| Compound | Space group | Theory | Remark | Result |
|---|---|---|---|---|
| CsLiTlSb | R3m, rhombohedral | r2SCAN shifted to the HSE06 gap with spin–orbit coupling | - | n(E ⊥ c) at 589 nm 4.04; refractive index n_c at 589 nm 3.21 |
| Fe7InN2 | Fm-3m, cubic | LAK | - | net magnetization 1.92 μ_B/atom |
| Hf4RuRh3 | I4/mmm | DFT (r2SCAN) | - | G 51.1 GPa; Young's modulus E 141 GPa; negative ratio of transverse to axial strain 0.38; density 13.6 g cm⁻³; bulk modulus −V(∂P/∂V) 192 GPa; A^U 0.29 |
| Ta4Mo | I4/mmm | DFT (r2SCAN) | - | unscreened free-electron (Drude) plasma energy 7.63 eV; lowest principal unscreened plasma frequency 6.76 eV; lowest plasmon energy 22.58 eV; opaque-surface solar absorptance α_sol 35 %; fraction of daylight transmitted by a 10-nm-thick film 26 %; spectral width of the hyperbolic regime 0.00 eV |
| AuGaS2 | I-42d | hybrid DFT (HSE06) | - | lowest zone-centre optic mode frequency (negative when imaginary) -32.61 cm^-1 |
| cubic LuRh2(110) on an orthorhombic FeAs2(010) substrate | - | r2SCAN+rVV10 | this method failed a lab check: work of separation | interface separation energy 2.71 J m⁻² |
| Li2MgI4 | Cmmm, orthorhombic | PET-MAD-S 1.6+D3(BJ) (machine-learned potential) | - | atomic volume 29.5 Å³/atom |
| In5Np2Cl12 | C2/m, monoclinic | r2SCAN+U | - | formation energy per atom -1.59 eV per atom |